First-principles data

1. hafnium aluminum nitride (Hf3AlN) (#63), (130)-oriented surface: the study of adsorption in HSE06+D4 (starting from r2SCAN's structures) hydrogen adsorption energy E_ads at the HSE06-D4 level -1.42 eV